DFT results

crystal & symmetry & theory & remark & result & experiment \\
\hline
Ca$_{2}$P$_{2}$Zn & Cmc2$_{1}$ & r²SCAN & - & density ρ 3.14 g cm⁻³; E$_{compound}$ − E$_{competing}$ phases -65 meV per atom; E$_{coh}$ 3.65 eV/atom & - \\
F$_{4}$K$_{3}$O$_{2}$TiTl & I4mm & r2SCAN+rVV10 & - & density ρ 4.44 g cm⁻³; E$_{compound}$ − E$_{competing}$ phases 37 meV per atom; E$_{coh}$ 4.61 eV/atom & - \\
Ag$_{2}$BaO$_{3}$ & Pmmn & r²SCAN & - & density ρ 6.50 g cm⁻³ & - \\
Au2SnMoS6 & Imm2 & r2SCAN+rVV10 & - & density ρ 4.36 g cm⁻³; E$_{compound}$ − E$_{competing}$ phases 378 meV per atom; E$_{coh}$ 3.67 eV/atom & - \\
ε-Fe2N & P-31m & r²SCAN & - & density ρ 6.90 g cm⁻³; E$_{coh}$ 4.71 eV/atom; total DOS at the Fermi energy 0.469 per eV per atom & Fe2N (phase not stated): density = 7.08 g/cm³ (X-ray density) \\
KO$_{6}$TaW & Ima2 & r2SCAN+rVV10 & - & density ρ 5.94 g cm⁻³; E$_{compound}$ − E$_{competing}$ phases 8 meV per atom; E$_{coh}$ 6.57 eV/atom & - \\
chalcopyrite In$_{0.5}$Ga$_{0.5}$P & - & r2SCAN+rVV10 & - & density ρ 4.53 g cm⁻³; E$_{compound}$ − E$_{competing}$ phases 10 meV per atom; E$_{coh}$ 3.62 eV/atom & - \\
AuCaPdSn$_{2}$ & P4/nmm & r²SCAN & - & density ρ 8.36 g cm⁻³ & - \\
CsNbN2 & Pbca & r²SCAN & - & density ρ 4.98 g cm⁻³; E$_{compound}$ − E$_{competing}$ phases -236 meV per atom; E$_{coh}$ 5.18 eV/atom & - \\
Cr3Si-type Mo$_{3}$Sn & - & r²SCAN & - & density ρ 10.18 g cm⁻³; ⟨d$_{NN}$⟩ 2.625 Å; a-axis length 5.100 Å; mean separation ⟨d⟩ between tin and its 12 closest neighbors 2.851 Å & a = 5.094 Å (A15) \\
amorphous lanthanum zirconium silicon oxide (La$_{0.54}$Zr$_{0.39}$Si$_{0.07}$O$_{1.73}$) & - & r2SCAN+rVV10 & a learned potential made the glass & density ρ 5.695 g cm⁻³; Young's modulus 98.3 GPa; mean cationic coordination number ⟨CN⟩ 6.41; mean bond distance 2.310 Å; formation energy -3.67 eV/atom & - \\
amorphous Co-Fe-B-Ta (29 at.% Fe, 26 at.% B and 5 at.% Ta, balance Co) & - & r²SCAN & a learned potential made the glass & density ρ 8.56 g cm⁻³ & - \\
CoIr$_{5}$ & Cmmm & r²SCAN & - & density ρ 20.51 g cm⁻³; E$_{compound}$ − E$_{competing}$ phases 15 meV per atom; E$_{coh}$ 6.71 eV/atom; total DOS at the Fermi energy 0.80 per eV per atom & - \\
amorphous Si$_{29.2}$Y$_{10.8}$O$_{31.2}$N$_{28.8}$ & - & r2SCAN+rVV10 & a learned potential made the glass & density ρ 3.608 g cm⁻³; Young's modulus 147.568 GPa; mean cationic coordination number ⟨CN⟩ 4.668; mean bond distance 1.947 Å; formation energy -2.256 eV/atom & - \\
Ca$_{2}$InPd$_{3}$ & R$\bar{3}$m & r²SCAN & - & density ρ 7.026 g cm⁻³; ⟨d$_{NN}$⟩ 2.852 Å; a-axis length 5.711 Å; cell parameter along the c axis 12.91 Å; mean In-site bond distance (CN = 6) 2.710 Å & - \\
AgF$_{6}$NaSi & P2$_{1}$2$_{1}$2$_{1}$ & r²SCAN & - & density ρ 3.72 g cm⁻³; E$_{compound}$ − E$_{competing}$ phases 5 meV per atom; E$_{coh}$ 4.44 eV/atom & - \\